- BiHP4O12 (P-1): r2SCAN formation energy relative to the convex hull 0.0 meV/atom, cohesive energy 5.00 eV per atom, density ρ 3.81 g/cm³, formation energy with SOC -2.061 eV per atom